When Ba2CPNBr2 (Cm) is calculated with DFT (PBEsol), the unit cell volume (Z = 2) is 409.7 Å³.

When TiMn3RuP4 (P-1) is calculated with r2SCAN+rVV10, the cell volume V (Z = 4) is 465.5 Å³.

When TaOBr$_{2}$Cl (C2/m) is calculated with r2SCAN+rVV10, the volume of the unit cell (20 atoms) is 494.0 Å³.

When Os$_{3}$NiSi$_{4}$ (R3) is calculated with DFT (r2SCAN), the cell volume V (hexagonal axes) is 307.2 Å³ and the number of atoms in the cell is 24.

When Y$_{6}$Si$_{3}$Te$_{2}$S (C2/m) is calculated with HSE12, the conventional cell volume (24 atoms) is 614.0 Å³.

When Ti$_{2}$ZrHfO$_{8}$ (Pm) is calculated with DFT (PBEsol), the cell volume V (12 atoms) is 135.8 Å³.

We ran DFT (r2SCAN) on WHfO$_{5}$ (Pm) and found that its unit cell volume (Z = 1) is 94.89 Å³ and its volume per atom is 13.56 Å³.

When GaCoRuZr (F$\bar{4}$3m) is calculated with HISS, the volume of the unit cell is 227.8 Å³ and the number of formula units Z is 4.